First-principles data

Formula  Symmetry  Theory  Result
ilmenite KSbO$_3$  -  optB86b-vdW  unit-cell volume (hexagonal axes) 467.4 Å³; number of formula units Z 6
Zr$_2$PbC MAX phase  -  r²SCAN+SOC  unit cell volume 148.8 Å³; number of formula units Z 2
K$_2$UNp$_2$S$_6$  C2/m, no. 12  r²SCAN+rVV10  volume of the unit cell (Z = 2) 640.9 Å³
InAl$_3$NAs$_3$  Pmm2, no. 25  DFT (r2SCAN)  conventional cell volume (8 atoms) 159.7 Å³
ordered K$_{2.5}$Na$_{0.5}$Sb  P3m1, no. 156  DFT (LDA)  unit-cell volume 302.7 Å³; number of atoms in the cell 8
6H-CdI$_2$  P3m1, no. 156  PET-OMAD-S+D3(BJ) (machine-learned potential)  volume of the conventional unit cell (Z = 3) 290.7 Å³
CsSbF6  Fm-3m  DFT (r2SCAN)  volume of the conventional unit cell 924.0 Å³; number of atoms in the cell 32
CdZn$_5$O$_6$  Cm, no. 8  revPBE  unit cell volume 317.0 Å³; number of formula units Z 2
LuY4P5  I4/m  PET-OMat-S (machine-learned potential)  unit cell volume (20 atoms) 450.0 Å³
Sn$_3$Ti$_2$Se$_7$Te$_3$  P3m1, no. 156  r²SCAN+rVV10  unit cell volume 399.0 Å³; number of formula units Z 1; volume per atom 26.60 Å³
Pb$_3$Bi(PO$_4$)$_3$  Cc, no. 9  optB88-vdW  unit cell volume 1139 Å³; number of formula units Z 4
hcp Os  -  revPBE+D3  unit cell volume (2 atoms) 27.78 Å³
MnW2B4  Immm  DFT (PBEsol)  unit cell volume (14 atoms) 127.9 Å³; volume per atom 9.136 Å³
HfTiN$_2$  P6$_3$/mmc, no. 194  DFT (r2SCAN)  unit-cell volume 85.52 Å³; number of formula units Z 2
CrAs$_2$  P6$_3$/mmc, no. 194  HSE12s  unit cell volume 98.35 Å³; number of atoms in the cell 6
GaAl$_2$P$_3$  I$\bar{4}$m2, no. 119  DFT (PBEsol)  unit cell volume 244.2 Å³; number of atoms in the cell 12; volume per atom 20.35 Å³
AgBiO$_2$  P6$_3$/mmc, no. 194  PBE+D3  volume of the conventional unit cell 152.4 Å³; number of atoms in the cell 8
FeAlB  Pmma, no. 51  DFT (r2SCAN)  volume of the conventional unit cell (18 atoms) 174.6 Å³; volume per atom 9.700 Å³
CaSiTeO$_6$  P$\bar{6}$c2, no. 188  DFT (r2SCAN)  unit cell volume 214.6 Å³; number of atoms in the cell 18
C$_4$H$_3$FeO$_4$P  Cc, no. 9  rVV10  volume of the conventional unit cell (52 atoms) 696.5 Å³
BaSbAuTe$_3$  P2$_1$/m, no. 11  DFT (r2SCAN)  unit cell volume 405.4 Å³; number of atoms in the cell 12
KNiSnO$_4$  C2/m, no. 12  DFT (r2SCAN)  unit cell volume (28 atoms) 403.2 Å³
La$_3$CuZn$_2$CdSi$_2$  Amm2, no. 38  PET-MAD-S 1.6 (machine-learned potential)  conventional cell volume 404.0 Å³; number of atoms in the cell 18; volume per atom 22.44 Å³
CaSn$_2$Te$_3$  Immm, no. 71  DFT (r2SCAN)  conventional cell volume 392.6 Å³; number of atoms in the cell 12